Simulation summary

Compound & Symmetry & Functional & Result \\
\hline
Ag2SeP & R-3m & PBEsol & unit-cell volume (hexagonal axes) 219.8 Å³; number of formula units Z 3 \\
orthorhombic BiCa$_{2}$F & Cmcm & r2SCAN & unit cell volume 402.6 Å³; number of atoms in the cell 16 \\
tetragonal Au$_{2}$CuSbSe$_{4}$ & I$\bar{4}$2m & PBEsol & volume of the conventional unit cell 398.3 Å³; number of atoms in the cell 16; volume per atom 24.89 Å³ \\
monoclinic SiC (silicon carbide) & C2/m & GFN1-xTB (tight binding) & volume of the unit cell 369.1 Å³; number of formula units Z 16 \\
trigonal ordered LaAgZn$_{0.5}$Cd$_{0.5}$ & P$\bar{3}$m1 & r2SCAN & cell volume V 294.5 Å³; number of atoms in the cell 12 \\
hexagonal-diamond Ge & P63/mmc & MACE-MPA-0 (machine-learned potential) & cell volume V 94.29 Å³; number of atoms in the cell 4 \\
monoclinic Ca$_{3}$O$_{8}$Sc$_{4}$ & C2/m & r2SCAN & unit cell volume 726.0 Å³; number of formula units Z 4; volume per atom 12.10 Å³ \\
rhombohedral ordered Ge$_{0.625}$Si$_{0.375}$ & R3m & GFN1-xTB (tight binding) & cell volume V (hexagonal axes) 563.1 Å³; number of atoms in the cell 24 \\
YReCoSi2 & P4/nmm & r2SCAN & cell volume V 157.7 Å³; number of atoms in the cell 10; volume per atom 15.77 Å³ \\
orthorhombic B$_{6}$Hf$_{2}$Rb & Pbcm & r2SCAN & cell volume V 578.2 Å³; number of atoms in the cell 36 \\
NbRuP & F-43m & r2SCAN & conventional cell volume 197.0 Å³; number of formula units Z 4; volume per atom 16.42 Å³ \\
rhombohedral Ag$_{2}$CaCl$_{6}$Sn & R3 & vdW-DF3-opt2 & unit cell volume (hexagonal axes) 780.1 Å³; number of formula units Z 3; volume per atom 26.00 Å³ \\
CuGa2AsS2 & I-4m2 & r2SCAN & unit cell volume (12 atoms) 239.6 Å³; volume per atom 19.97 Å³ \\
cubic La$_{32}$N$_{31}$Te & Pm$\bar{3}$m & r2SCAN & unit cell volume (Z = 1) 1224 Å³; volume per atom 19.12 Å³ \\
hexagonal Ru$_{3}$Sc$_{5}$ & P6$_{3}$/mcm & r2SCAN & unit cell volume (16 atoms) 301.3 Å³ \\
orthorhombic CGe$_{3}$ & Imm2 & TPSS & unit cell volume (Z = 4) 282.0 Å³ \\